With DFT (r2SCAN), we obtain for tetragonal InPd7S2 (I4/mmm) a permittivity at 633 nm (ε1) of -4.3 and a permittivity at 633 nm (ε2) of 18. With DFT (r2SCAN), we obtain for orthorhombic SnIr5Sc6 (Immm) a states at the Fermi level of 0.40 per eV per atom. With rev-vdW-DF2, we obtain for hexagonal AuPdBa2P2 (P-6m2) (remark: doubtful: the average over energy may be far from the value at the Fermi level itself, and can even change the other way) a density of states within about 0.2 eV of the Fermi level of 0.220 states/eV per atom. With hybrid DFT (HSE06), we obtain for the P_Si–V_Si center in zinc-blende SiGe (an ordered alloy) (remark: P_Si–v_Si(-3) can rearrange into a lower defect; P_Si–v_Si can rearrange into a lower defect; P_Si(+1) can rearrange into a lower defect) a binding energy (positive if they attract) (Fermi level at the conduction band's bottom) of 1.08 eV. With hybrid DFT (HSE06), we obtain for monoclinic ZrCe2Ba3As6 (C2/m) a calculated band gap of 0.5 eV. With DFT (r2SCAN), we obtain for the (100) facet of spurrite (Ca5Si2O11C) (2 O termination above Ca and, on the other side, O termination above C) a mean surface energy of 0.87 J/m², a filled surface states above valence top of 0.75 eV, an empty surface states below conduction bottom of 0.45 eV and a mean tensile surface stress averaged over directions of 0.6 N/m. Calculations on C on As's site in MgGa2SnAs4 (I-42m) (in the growth that favours it most) with r²SCAN+rVV10 with HSE06 band edges yield a formation energy with Fermi level in mid gap of 2.50 eV. Calculations on trigonal SnCa2S3 (P-3m1) with DFT (r2SCAN) yield an electron Frohlich coupling of 1.87, an electron polaron binding of 53 meV, an electron polaron mass of 0.55 m_e, a hole Frohlich coupling of 2.12, a hole polaron binding of 60 meV and a hole polaron mass of 0.73 m_e. With hybrid DFT (HSE06), we obtain for rhombohedral CrInSr3O6 (R-3c) an electronic permittivity of 3.87, a refractive index of 1.97, a birefringence of 0.138, a reflectance below the gap of 0.106 and an electronic polarisability of 17.7 Å³ per formula unit. Calculations on holes in the valence band of orthorhombic Rb2BeF4 (rubidium fluoroberyllate) (Pnma) with r²SCAN with spin–orbit coupling (remark: The holes are so heavy that they may hop rather than move in bands, which the calculation assumes) yield a Seebeck coefficient at 300 K (doping 1e+18 per cm³) of 818 μV/K, a Seebeck coefficient at 300 K (doping 1e+19 per cm³) of 620 μV/K, a Seebeck coefficient at 300 K (doping 1e+20 per cm³) of 421 μV/K and a Seebeck coefficient at 300 K (doping 1e+21 per cm³) of 223 μV/K. Calculations on Co 2p core electrons in cubic CoMg (Fd-3m) (reference: CoTe2, in space group 164) with DFT (r2SCAN) yield a binding energy from the Fermi level of 778.08 eV, a binding energy shift of 0.02 eV, an initial state part of the shift of 0.80 eV and a screening part of the shift of -0.78 eV. With r²SCAN+rVV10, we obtain for RbYSeS (P63mc) a band centre from the valence band top (filled shells, S 3p) of -1.74 eV. With DFT (r2SCAN), we obtain for monoclinic BiAsTe3 (P21/m) an energy of formation of -0.1 eV per atom. With DFT (r2SCAN), we obtain for tetragonal GaPd9Ta2 (P4/mmm) an absorption of a small sphere in water (400 to 700 nm) of 8.7 μm²/μm³ and an absorption of a small sphere in water (700 to 1350 nm) of 2.3 μm²/μm³. Calculations on Ca2Nb2O7 (C2/m) with DFT (r2SCAN) yield an elastic constant (C11) of 184 GPa, an elastic constant (C12) of 76.3 GPa, an elastic constant (C13) of 84.2 GPa, an elastic constant (C22) of 101 GPa, an elastic constant (C23) of 72.4 GPa and an elastic constant (C33) of 127 GPa. Calculations on tetragonal Sc2Ba3O5Se (P4/mmm) with DFT (r2SCAN) yield an elastic constant (C11) of 168 GPa, an elastic constant (C12) of 84.0 GPa, an elastic constant (C13) of 48.5 GPa, an elastic constant (C33) of 103 GPa, an elastic constant (C44) of 38.9 GPa and an elastic constant (C66) of 78.1 GPa. With hybrid DFT (HSE06), we obtain for monoclinic ZrLi2KCsS4 (P2) a calculated band gap of 4.1 eV. Calculations on monoclinic GaInTe3 (Cc) with DFT (r2SCAN) yield a bulk modulus of 24 GPa. Calculations on monoclinic W2Hf4C3P3 (C2/c) with DFT (r2SCAN) yield a states at Fermi level with spin-orbit coupling of 0.26 per eV per atom and a cohesive energy with spin-orbit coupling of 6.92 eV/atom. With r²SCAN+rVV10, we obtain for orthorhombic Sc3Te4 (Pbam) an elastic constant (C44) of 30.4 GPa, an elastic constant (C55) of 42.0 GPa and an elastic constant (C66) of 42.2 GPa. With r²SCAN+rVV10, we obtain for Co (0001) in contact with HfC (110) a spacing of 1.46 Å. With DFT (r2SCAN), we obtain for Ni44Pt16Au15P25 amorphous alloy (at.%) (remark: a learned potential made the glass) a density of 11.7 g/cm³. Calculations on SiSeS (Ima2) with r²SCAN+rVV10 yield a mean on site force constant (Si) of 289 N/m, a mean on site force constant (Se) of 155 N/m and a mean on site force constant (S) of 177 N/m. Calculations on hexagonal Mn2N (dimanganese nitride) (P63/mmc) with vdW-DF yield a volume of 9 Å³ per atom. With LAK, we obtain for the (11-20) facet of trigonal Be2MgP2 (P-3m1) (9.1 Å film) (remark: doubtful: it includes the strain energy of another functional's geometry) a surface energy of 0.9 J/m². With DFT (r2SCAN), we obtain for monoclinic Pt3Co7 (C2/m) a states at Fermi level with spin-orbit coupling of 0.71 per eV per atom and a cohesive energy with spin-orbit coupling of 4.86 eV/atom. With r²SCAN with HSE06 band edges, we obtain for N_Al in monoclinic Al7YN8 (Cm) (site 4b at 0.25 0.26 0.51) (remark: further charges may be stable) a transition level above valence band (+2/0) of 1.17 eV, a transition level below conduction band (+2/0) of 3.36 eV, a transition level above valence band (0/-1) of 2.47 eV, a transition level below conduction band (0/-1) of 2.06 eV, a transition level above valence band (-1/-2) of 3.92 eV and a transition level below conduction band (-1/-2) of 0.61 eV. With DFT (r2SCAN), we obtain for the Ge_Li + Li_Ge antisite pair in orthorhombic La3Li4Ge4 (Immm) (charge: 0) an energy to exchange two nearby atoms of 1.38 eV. With r²SCAN+U shifted to the HSE06 gap, we obtain for trigonal MoNbPaO6 (P-31c) a refractive index at long wavelengths of 2.57, an electronic permittivity of 6.61, a refractive index at 589 nm of 2.40, a birefringence at long wavelengths of 0.447, a birefringence at 589 nm of 0.676 and an onset of direct absorption at 1 per μm of 1.12 eV. Calculations on tetragonal In3Rh4Hf (I4/mmm) with DFT (r2SCAN) yield a mean Bader charge (Hf) of 1.75 e, a mean Bader charge (Rh) of -0.87 e and a mean Bader charge (In) of 0.58 e. With DD-RSH-CAM, we obtain for Y_Li in monoclinic KLiYF5 (potassium lithium yttrium fluoride) (P21/c) a transition level above valence band (+2/+1) of 10.49 eV, a transition level below conduction band (+2/+1) of 3.20 eV, a transition level above valence band (+1/0) of 10.77 eV, a transition level below conduction band (+1/0) of 2.91 eV, a transition level above valence band (0/-1) of 12.03 eV and a transition level below conduction band (0/-1) of 1.65 eV. With DFT (r2SCAN), we obtain for PtAgBi (F-43m) a permittivity at 633 nm (ε1) of -3.3 and a permittivity at 633 nm (ε2) of 9.4.